Task: estimate the DFT-LDA result for rock-salt CdTe in Fm-3m.
Answer: unit cell volume (8 atoms) 213.0 Å³

Task: estimate the r2SCAN+rVV10 result for the strontium cobalt rhodium silicide Sr2CoRhSi2 in P-4m2, tetragonal.
Answer: unit cell volume 140.9 Å³, number of formula units Z 1 and volume per atom 23.48 Å³

Task: estimate the GGA-PBE result for the aluminum gallium phosphide Al3GaP4 in P-43m, cubic.
Answer: unit cell volume 167.0 Å³ and number of formula units Z 1

Q: What does r2SCAN+SOC give for Mg2PtCu in P4/mmm?
A: The unit cell volume (4 atoms) is 61.27 Å³ and the volume per atom is 15.32 Å³.

Q: What does r2SCAN+rVV10 give for the Mg-Ag-Sn compound MgAg6Sn in P4/mmm, tetragonal?
A: The unit cell volume is 142.3 Å³, the number of atoms in the cell is 8 and the volume per atom is 17.79 Å³.

Q: What does HISS give for Pd4Cu3Sn2 in C2/m?
A: The unit cell volume (Z = 2) is 270.4 Å³ and the volume per atom is 15.02 Å³.

Task: estimate the r2SCAN+rVV10 result for RhLa4PSe2 in P2/m, monoclinic.
Answer: unit cell volume 222.3 Å³, number of formula units Z 1 and volume per atom 27.79 Å³

Task: estimate the r2SCAN+rVV10 result for the potassium tin arsenide KSnAs in P6_3mc, hexagonal.
Answer: unit cell volume 186.1 Å³ and number of formula units Z 2

Q: What does GGA-PBEsol give for the Ba-Ir-Pb compound Ba3Ir4Pb4 in I-43m, cubic?
A: The unit cell volume is 577.3 Å³ and the number of formula units Z is 2.

Task: estimate the r²SCAN result for Sr6ZnHfB6O18 in R-3, rhombohedral.
Answer: unit cell volume (hexagonal axes) 1168 Å³ and number of atoms in the cell 96

Task: estimate the BEEF-vdW result for the potassium calcium hafnium sulfide K2CaHfS4 in P2/m, monoclinic.
Answer: unit cell volume 202.1 Å³, number of atoms in the cell 8 and volume per atom 25.26 Å³

Task: estimate the r2SCAN+rVV10 result for Cd3GeI8 in R-3m, rhombohedral.
Answer: unit cell volume (hexagonal axes) 1294 Å³, number of atoms in the cell 36 and volume per atom 35.95 Å³

Q: What does EAM (force field) give for Ag3AuAl2 in Amm2?
A: The unit cell volume is 208.5 Å³ and the number of formula units Z is 2.

Q: What does r²SCAN give for shandite-type Pb2Pd3S2?
A: The unit cell volume (hexagonal axes, 21 atoms) is 440.2 Å³.

Q: What does r2SCAN+rVV10 give for BiAs in R3c?
A: The unit cell volume (hexagonal axes) is 5040 Å³ and the number of formula units Z is 84.

Q: What does r2SCAN+rVV10 give for the cesium yttrium uranium selenide Cs3Y3USe8 in R-3m, rhombohedral?
A: The unit cell volume (hexagonal axes, 45 atoms) is 1529 Å³.

Q: What does HSE give for ZrBO3F in P2_1/m, monoclinic?
A: The unit cell volume is 162.4 Å³ and the number of atoms in the cell is 12.

Task: estimate the GGA-PBE result for InBAsSb in Pm.
Answer: unit cell volume (Z = 2) 187.2 Å³ and volume per atom 23.39 Å³

Task: estimate the r²SCAN result for the Y-Sc-Al compound YScAl in Cmcm, orthorhombic.
Answer: unit cell volume 288.5 Å³ and number of atoms in the cell 12

Q: What does r²SCAN give for S in Pm-3m?
A: The unit cell volume is 16.93 Å³ and the number of atoms in the cell is 1.

Task: estimate the GGA-PBEsol result for the Fe-Co-Pd-Ni compound Fe3CoPd4Ni4 in Pmm2, orthorhombic.
Answer: unit cell volume 146.0 Å³, number of atoms in the cell 12 and volume per atom 12.17 Å³

Q: What does PET-OMAD-S (machine-learned potential) give for the lead vanadium oxide PbVO3 in P4/mmm, tetragonal?
A: The unit cell volume is 56.90 Å³, the number of formula units Z is 1 and the volume per atom is 11.38 Å³.

Task: estimate the GGA-PBEsol result for B2AsSb in R3m, rhombohedral.
Answer: unit cell volume (hexagonal axes, Z = 3) 189.5 Å³

Q: What does r2SCAN+rVV10 give for the cesium thallium tin chloride CsTlSnCl6 in P312, trigonal?
A: The unit cell volume is 328.9 Å³ and the number of formula units Z is 1.